V [Im-3m] | MEAM (force field) | unit cell volume 27.85 Å³ | number of atoms in the cell 2 | volume per atom 13.92 Å³
V₂Ni₅Pd [I4/mmm] | HSE06 | unit cell volume 188.3 Å³ | number of atoms in the cell 16 | volume per atom 11.77 Å³
AuLiS [Cmcm] | PET-OMAD-S (machine-learned potential) | unit cell volume (12 atoms) 227.0 Å³
RaCaSn [Pnma] | r²SCAN | unit cell volume 480.4 Å³ | number of atoms in the cell 12 | volume per atom 40.03 Å³
InAl₂ [P3̄m1] | GGA-PBEsol | unit cell volume (3 atoms) 58.73 Å³ | volume per atom 19.58 Å³
GaRuO₃ [R32] | r²SCAN | unit cell volume (hexagonal axes) 301.8 Å³ | number of formula units Z 6 | volume per atom 10.06 Å³
β-silver vanadium trioxide [Cm] | r²SCAN | unit cell volume 498.8 Å³ | number of formula units Z 8
CuIn₅Se₄S₄ [P4̄2m] | HSE06 | unit cell volume 373.1 Å³ | number of formula units Z 1 | volume per atom 26.65 Å³
PbSrF₂I₂ [R3̄m] | GGA-PBEsol | unit cell volume (hexagonal axes) 520.4 Å³ | number of formula units Z 3
Cs₂Cr₇O₁₆ [P4̄2m] | r²SCAN | unit cell volume 491.5 Å³ | number of atoms in the cell 25
NaBiW2O8 [I-4] | r²SCAN | unit cell volume (Z = 2) 317.6 Å³
Nb2Ni [I4/mcm] | MACE-MPA-0 (machine-learned potential) | unit cell volume 192.0 Å³ | number of formula units Z 4
In₃AsS₃ [Cm] | MACE-MPA-0 (machine-learned potential) | unit cell volume (Z = 2) 405.8 Å³ | volume per atom 28.98 Å³
hexagonal tungsten silicide | SCAN | unit cell volume (Z = 3) 118.7 Å³
Sc₃NiCu₂ [Cmmm] | HSE06 | unit cell volume 201.7 Å³ | number of formula units Z 2
Föppl-structure dilithium peroxide | PBE0 | unit cell volume (Z = 2) 64.00 Å³
Al₃BN₂P₂ [P4̄m2] | rev-vdW-DF2 | unit cell volume 104.5 Å³ | number of atoms in the cell 8
LuCuAu [Imm2] | r²SCAN | unit cell volume (12 atoms) 223.8 Å³
CaW₄Ru₄₅Os₆ [P6̄m2] | r²SCAN | unit cell volume 775.6 Å³ | number of formula units Z 1
LiO₂Br [P4₂/ncm] | rev-vdW-DF2 | unit cell volume 225.1 Å³ | number of atoms in the cell 16 | volume per atom 14.07 Å³
Fe₃Ni₆GeSi₂ [P3̄m1] | GGA-PBEsol | unit cell volume (Z = 1) 132.4 Å³
FeNi₅ [Cmmm] | PET-OMat-S (machine-learned potential) | unit cell volume 130.9 Å³ | number of atoms in the cell 12 | volume per atom 10.91 Å³
Bi₃SbSe₃Te₃ [Cm] | PBE+D3(BJ) | unit cell volume (Z = 2) 607.7 Å³
Sr₄ZnTl [P4/mmm] | AM05 | unit cell volume (Z = 1) 220.4 Å³